Simulation summary

According to PET-MAD-S 1.6 (machine-learned potential), ordered K₀.₅Rb₁.₅TlI₃ (C2) has a G_H of 5.94 GPa, a Hill-averaged Young's modulus of 15.24 GPa, a largest normal-mode wavenumber at the simulation cell's Brillouin-zone center of 103.9 cm-1, an alloy formation enthalpy from the Immm parent compounds K₂TlI₃ and Rb₂TlI₃ of 1.214 meV atom⁻¹, a ν_VRH of 0.283 and a v_L (polycrystal) of 2.137 km s⁻¹.
At the PET-OMat-S (machine-learned potential) level, AlBe₄Ir (F-43m) shows a G_H of 162.3 GPa, a Hill-averaged Young's modulus of 379.3 GPa, an elastic stiffness c11 of 423.0 GPa, an elastic stiffness c12 of 74.42 GPa, an elastic stiffness c44 of 154.8 GPa and a largest normal-mode wavenumber at the simulation cell's Brillouin-zone center of 787.4 cm-1.
At the MACE-MPA-0 (machine-learned potential) level, Co5Ga6 (Immm) shows a G_H of 73.45 GPa, a Hill-averaged Young's modulus of 189.8 GPa, a ν_VRH of 0.292, a v_L (polycrystal) of 5.439 km s⁻¹, a shear sound speed (polycrystalline) of 2.948 km s⁻¹ and a Debye temperature from elastic constants of 419.4 K.
At the PET-OMat-S (machine-learned potential) level, Ag₂Al₃Sc (P6/mmm) shows a G_H of 49.59 GPa, a Hill-averaged Young's modulus of 125.5 GPa, an elastic stiffness c11 of 146.1 GPa, an elastic stiffness c12 of 48.92 GPa, an elastic stiffness c13 of 59.28 GPa and an elastic stiffness c33 of 184.5 GPa.
According to r2SCAN meta-GGA, AsCaMn (P4/nmm) (under 4.5 GPa pressure) (remark: doubtful) has a G_H of 52.46 GPa, a Hill-averaged Young's modulus of 128.7 GPa, an elastic stiffness c11 of 148.8 GPa, an elastic stiffness c12 of 53.74 GPa, an elastic stiffness c13 of 41.71 GPa and an elastic stiffness c33 of 137.0 GPa.
At the SevenNet-0 (machine-learned potential) level, AsLaPRu₂ (I4mm) shows a G_H of 17.53 GPa, a Hill-averaged Young's modulus of 49.83 GPa, an elastic stiffness c11 of 195.7 GPa, an elastic stiffness c12 of 110.1 GPa, an elastic stiffness c13 of 81.72 GPa and an elastic stiffness c33 of 100.8 GPa.
At the SevenNet-l3i5 (machine-learned potential) level, K₆O₂Se (P-31m) shows a G_H of 10.21 GPa, a Hill-averaged Young's modulus of 26.84 GPa, an elastic stiffness c11 of 42.32 GPa, an elastic stiffness c12 of 21.39 GPa, an elastic stiffness c13 of 15.86 GPa and an elastic stiffness c33 of 31.00 GPa.
At the PET-OMat-S (machine-learned potential) level, ordered ZnS₀.₅Te₀.₂₅Se₀.₂₅ (I-4) (SL with (m, n) = (1, 1)) shows a G_H of 27.93 GPa, a Hill-averaged Young's modulus of 72.03 GPa, a largest normal-mode wavenumber at the simulation cell's Brillouin-zone center of 282.7 cm-1, a ν_VRH of 0.289, a v_L (polycrystal) of 4.447 km s⁻¹ and a shear sound speed (polycrystalline) of 2.420 km s⁻¹.
At the PET-OMat-S (machine-learned potential) level, Cu₄GeTe₅ (R-3m) shows a G_H of 23.75 GPa, a Hill-averaged Young's modulus of 63.66 GPa, an elastic stiffness c11 of 95.62 GPa, an elastic stiffness c12 of 49.80 GPa, an elastic stiffness c13 of 53.40 GPa and an elastic stiffness c33 of 93.82 GPa.
At the DFT (PBEsol) level, BaCo₂F₆ (P-31m) shows a G_H of 17.44 GPa, a Hill-averaged Young's modulus of 48.18 GPa, an elastic stiffness c11 of 82.44 GPa, an elastic stiffness c12 of 56.10 GPa, an elastic stiffness c13 of 59.88 GPa and an elastic stiffness c33 of 92.56 GPa.
At the PET-OMat-S (machine-learned potential) level, AgMn2AlO4 (I-42m) (remark: not the ground state) shows a G_H of 29.66 GPa, a Hill-averaged Young's modulus of 81.54 GPa, an elastic stiffness c11 of 146.6 GPa, an elastic stiffness c12 of 103.9 GPa, an elastic stiffness c13 of 95.64 GPa and an elastic stiffness c33 of 112.6 GPa.
At the MACE-MPA-0 (machine-learned potential) level, Mg₂O₇SrZr₂ (Imm2) shows a G_H of 60.64 GPa, a Hill-averaged Young's modulus of 155.3 GPa, a ν_VRH of 0.281, a v_L (polycrystal) of 6.685 km s⁻¹, a shear sound speed (polycrystalline) of 3.692 km s⁻¹ and a Debye temperature from elastic constants of 515.7 K.